[r2SCAN] SrCaY2Sc4Si4S4 in P2_1/m, No. 11: magnetic moment = 0.00 μB/formula unit
[PBEsol] Ti3V2Ge3 in P6_3/mcm, No. 193: magnetic moment = 0.00 μB/formula unit
[r2SCAN] LiPdAuZn in F-43m, No. 216: magnetic moment = 0.00 μB/formula unit
[r2SCAN] La2Ni3Th2O10 in I4/mmm, No. 139: magnetic moment = 0.00 μB/formula unit
[r2SCAN] cadmium metaborate in C2, No. 5: magnetic moment = 0.00 μB/formula unit
[r2SCAN] Cd3SiP2S2 in P-4m2, No. 115: magnetic moment = 0.00 μB/formula unit
[HSEsol] Zr2CrWTa4C8 in P-1, No. 2 (remark: another spin order may be lower): magnetic moment = 2.32 μB/formula unit
[r2SCAN] Ti4Sn in Imma, No. 74: magnetic moment = 0.00 μB/formula unit
[mBJ] MoPF6 in R-3, No. 148 (remark: another spin order may be lower): magnetic moment = 3.00 μB/formula unit
[PBE] La2Mg2S5 in Cmc21: magnetic moment = 0.00 μB/formula unit
[v2-sregTM] Fe2Li6CuAg in Cm (remark: another spin order may be lower): magnetic moment = 5.07 μB/formula unit
[PBEsol] ScMgCuAu in F-43m: magnetic moment = 0.00 μB/formula unit
[r2SCAN] Ti2Ni2InSb in R3m, No. 160: magnetic moment = 0.00 μB/formula unit
[r2SCAN] Ta5Rh in C2/m, No. 12: magnetic moment = 0.00 μB/formula unit
[r2SCAN] chalcopyrite beryllium silicon nitride: magnetic moment = 0.00 μB/formula unit
[HSE06+D3] ThO2 in P63/mmc: magnetic moment = 0.00 μB/formula unit
[r2SCAN] TiCo5 in Cmmm, No. 65: magnetic moment = 6.90 μB/formula unit
[r²SCAN+U] Ti2OF5 in Imm2, No. 44: magnetic moment = 1.00 μB/formula unit
[r²SCAN+rVV10] Rb3SbTe4 in R3c, No. 161: magnetic moment = 0.00 μB/formula unit
[r2SCAN] BiNi3S3 in C2: magnetic moment = 0.00 μB/formula unit
[PBEsol] BaBiF6 in Cmme, No. 67: magnetic moment = 0.00 μB/formula unit
[r²SCAN+U] Cs2FeBr6 in Fm-3m, No. 225 (remark: the magnetic order is undecided): magnetic moment = 4.03 μB/formula unit
[PBEsol] V2SnC MAX phase in P63/mmc: magnetic moment = 0.00 μB/formula unit
[PBEsol] Cr4Zn2CAs in P-3m1, No. 164 (remark: another spin order may be lower): magnetic moment = 0.76 μB/formula unit
[PBE] MnZn2S3 in I-4m2, No. 119: magnetic moment = 0.00 μB/formula unit
[r2SCAN] ScMn6GaGe5 in P-6m2, No. 187: magnetic moment = 0.00 μB/formula unit
[PBE] Mo2ReB2 in P4/mbm, No. 127: magnetic moment = 0.00 μB/formula unit
[r2SCAN] Tl3SnV4O16 in Pmm2, No. 25 (remark: the magnetic order is undecided): magnetic moment = 0.99 μB/formula unit
[r²SCAN+U] Cu3VO6 in Cmc2_1, No. 36: magnetic moment = 0.00 μB/formula unit
[r2SCAN] ScRu2Si2 in I4/mmm: magnetic moment = 0.00 μB/formula unit
[r2SCAN] BaMg2RhH8 in P-3m1, No. 164: magnetic moment = 0.00 μB/formula unit
[OFR2] Ni2CoGa in F-43m, No. 216 (remark: another spin order may be lower): magnetic moment = 2.02 μB/formula unit